TiSnWO7 in P2_1/c; r2SCAN+rVV10; conventional cell volume (40 atoms) 457.6 Å³
BiMoO4Cl in C2/m; r2SCAN+D4; conventional cell volume 449.7 Å³; number of formula units Z 4; volume per atom 16.06 Å³
ZrV2Ge2 in P4/mbm; r²SCAN; conventional cell volume (10 atoms) 157.4 Å³; volume per atom 15.74 Å³
Nb10Mo in C2/m; r²SCAN; conventional cell volume (22 atoms) 390.6 Å³
K3Al2H9 in P-3m1; r²SCAN; conventional cell volume (14 atoms) 180.9 Å³
Ag2AlSn3Ge3 in Pmma; r²SCAN; conventional cell volume 1758 Å³; number of formula units Z 8
EuCd2As2 in P-3m1; PBEsol; conventional cell volume 120.0 Å³; number of atoms in the cell 5
WMo5N3 in P3m1; HSE06; conventional cell volume 105.7 Å³; number of atoms in the cell 9
Hf3PtS4Te4 in R3m; r²SCAN; conventional cell volume (hexagonal axes, Z = 3) 969.3 Å³
ScTiSb in P-62m; r2SCAN+rVV10; conventional cell volume 188.8 Å³; number of atoms in the cell 9; volume per atom 20.98 Å³
Na2TaNbO6 in C2; PBE; conventional cell volume 279.7 Å³; number of atoms in the cell 20
BaInSn2 in Pnma; r²SCAN; conventional cell volume 534.4 Å³; number of atoms in the cell 16